r2SCAN run on cubic MoMnSb (F-43m) finished: magnetization M = 0.00 μ_B/atom
r2SCAN run on Mn4ZnC2As (P-6m2) finished: electronic density of states at the Fermi level N(E_F) = 0.27 per eV per atom